{"compound": "SrAuSe₂", "space_group": "C2/m", "method": "r2SCAN+rVV10", "remark": "doubtful: the cells may differ in a second way, such as a distortion that only some of them made, so their differences needn't come from the stated change", "unit cell volume [Å³]": 212.5, "number of formula units Z": 2}
{"compound": "BiRhSe", "space_group": "P2₁3", "method": "DFT-r2SCAN", "unit cell volume (Z = 4) [Å³]": 255.0}
{"compound": "Ti₂IrSi₂", "space_group": "P4/mbm", "method": "TM", "unit cell volume [Å³]": 144.1, "number of formula units Z": 2}
{"compound": "Mg2AgGaSe4", "space_group": "I-42m", "method": "SevenNet-0+D3(BJ) (machine-learned potential)", "unit cell volume [Å³]": 405.5, "number of atoms in the cell": 16, "volume per atom [Å³]": 25.35}
{"compound": "anhydrite (CaSO₄)", "space_group": "Cmcm", "method": "MACE-MPA-0 (machine-learned potential)", "unit cell volume (24 atoms) [Å³]": 316.5}
{"compound": "alpha-Bi", "method": "PW91", "unit cell volume (hexagonal axes, 6 atoms) [Å³]": 221.1, "volume per atom [Å³]": 36.85}
{"compound": "Ag4Zn2InGa", "space_group": "Cmmm", "method": "DFT-HSE06", "unit cell volume (16 atoms) [Å³]": 278.8}
{"compound": "TiRhZn₂", "space_group": "P2₁/m", "method": "DFT-r2SCAN", "unit cell volume (8 atoms) [Å³]": 114.0, "volume per atom [Å³]": 14.25}